Calculated properties

At the MACE-MPA-0 (machine-learned potential) level, Rh2AgCu3 in Pm shows a unit cell volume of 83.09 Å³ and a number of atoms in the cell of 6.
At the DFT-r2SCAN level, Fe5Co2 in R-3m shows a unit cell volume (hexagonal axes, Z = 3) of 241.5 Å³.